First-principles data

Task: estimate the EAM (force field) result for Fe$_{6}$Ti$_{7}$ [#166].
Answer: conventional cell volume (hexagonal axes) 561.4 Å³ and number of atoms in the cell 39

Task: estimate the r²SCAN+rVV10 result for ThSiF8 [Amm2].
Answer: conventional cell volume 285.0 Å³ and number of atoms in the cell 20

Task: estimate the r²SCAN+rVV10 result for CaTe$_{2}$ [#129].
Answer: conventional cell volume 182.1 Å³ and number of formula units Z 2

Task: estimate the RPBE result for rock-salt PbTe [#225].
Answer: conventional cell volume (Z = 4) 292.5 Å³

Task: estimate the SevenNet-l3i5 (machine-learned potential) result for Tl3AsSe2S [Cm].
Answer: conventional cell volume 437.4 Å³ and number of formula units Z 2

Q: What does r2SCAN give for SnSrO$_{3}$ [#63]?
A: The conventional cell volume (20 atoms) is 266.2 Å³.

Task: estimate the r2SCAN result for Rh3P2 [P-4m2].
Answer: conventional cell volume 69.40 Å³ and number of atoms in the cell 5

Q: What does r2SCAN give for AgAlSe2 [Pmn21]?
A: The conventional cell volume (8 atoms) is 198.7 Å³ and the volume per atom is 24.84 Å³.

Q: What does SevenNet-0 (machine-learned potential) give for GeSi$_{2}$ [#164]?
A: The conventional cell volume (12 atoms) is 257.4 Å³.

Q: What does r²SCAN+D3(BJ)+SOC give for ZnNb [#129]?
A: The conventional cell volume is 65.32 Å³, the number of atoms in the cell is 4 and the volume per atom is 16.33 Å³.

Q: What does vdW-DF3-opt2 give for PtHf$_{2}$Se$_{4}$TeS [#8]?
A: The conventional cell volume is 429.3 Å³ and the number of formula units Z is 2.

Q: What does BEEF-vdW give for VHfCN [#31]?
A: The conventional cell volume (Z = 2) is 87.94 Å³ and the volume per atom is 10.99 Å³.

Task: estimate the PBEsol result for PdMn$_{5}$ [#123] (remark: doubtful).
Answer: conventional cell volume (Z = 1) 69.15 Å³

Q: What does r2SCAN give for Ni$_{8}$Y$_{3}$ [#115]?
A: The conventional cell volume is 170.7 Å³, the number of atoms in the cell is 11 and the volume per atom is 15.52 Å³.

Q: What does vdW-DF3-opt2 give for Al$_{2}$GaAs$_{3}$ [#21]?
A: The conventional cell volume is 557.6 Å³ and the number of formula units Z is 4.

Q: What does PBE+D3 give for fcc Ca [Fm-3m]?
A: The conventional cell volume (4 atoms) is 165.5 Å³ and the volume per atom is 41.37 Å³.